Computed values

Within r²SCAN+SOC, the (110) facet of V2Rh3 (space group Immm, No. 71) (4.3 Å film) is found to have a computed band gap of 0.00 eV.

Within PET-OMAD-S (machine-learned potential), LuTaN2 (space group P6_3/mmc, No. 194) is found to have an elastic constant C44 of 186.3 GPa, a Poisson's ratio (Hill average) of 0.210, a longitudinal speed of sound in a polycrystal of 5.772 km/s, a transverse speed of sound in a polycrystal of 3.498 km/s and an elastic Debye temperature of 513.6 K.

V2FeRh3 (space group Cmmm) was studied in r²SCAN, where its interband ε2 (0.5 eV) equals 45, its interband ε2 (0.75 eV) equals 40, its interband ε2 (1 eV) equals 45, its interband ε2 (1.25 eV) equals 51, its interband ε2 (1.5 eV) equals 48 and its interband ε2 (2 eV) equals 42.

Sc6Ag5In (space group Cmmm, No. 65) was studied in r²SCAN, where its mean Bader basin volume (Sc) equals 12.3 Å³, its mean Bader basin volume (Ag) equals 28.0 Å³ and its mean Bader basin volume (In) equals 30.5 Å³.

Fe6RhIr5 (space group Cmmm, No. 65) was studied in r²SCAN, where its sizes of spin moments (with spin-orbit coupling, Fe) equals 3.35 μB.

Within r²SCAN, Zr2Cr3Ru (space group Cmcm, No. 63) is found to have a quadrupole coupling size (Ru) of 68.1 MHz and a highest NQR line (Ru) of 19.3 MHz.

NaMgCrF6 (space group P-31c, No. 163) was studied in HSE06, where its sizes of the largest moments within atomic spheres (Cr) equals 2.44 μB.

The Sc_Sr defect in Sr3ScP3 (space group P2_1/c, No. 14) (site 4e at 0.31 0.74 0.79, in the growth that favours it most) was studied in r²SCAN+rVV10 with HSE06 band edges (remark: further charges may be stable), where its formation energy with Fermi level at valence band top (charge +1) equals -0.54 eV and its formation energy with Fermi level at valence band top (charge 0) equals 1.30 eV.

Within GGA-PBEsol, ordered Ba0.5Ca0.5Te (space group P4/mmm, No. 123) is found to have a static permittivity of 18.6.

Within r²SCAN, PdPt2Cu (space group P4/mmm, No. 123) is found to have a width of hyperbolic range of 0.00 eV and a mean interband ε2 from 800 to 2500 nm of 48.

Within r²SCAN, Zn2GaO2N (space group Cmc2_1, No. 36) (remark: signs depend on the cell's orientation) is found to have an electrons' part of the Pockels coefficient (r13) of 0.60 pm/V, an electrons' part of the Pockels coefficient (r33) of -1.18 pm/V, an electrons' part of the Pockels coefficient (r23) of 0.54 pm/V, an electrons' part of the Pockels coefficient (r51) of 0.58 pm/V and an electrons' part of the Pockels coefficient (r42) of 0.52 pm/V.

Ag4In3SnSb4 (space group Pm, No. 6) was studied in GGA-PBEsol (remark: doubtful: the k-mesh, or the interpolation on it, may be too coarse), where its density of states within about 0.4 eV of the Fermi level equals 0.399 states/eV per atom and its highest zone-centre vibration of the computed cell equals 152.9 cm⁻¹.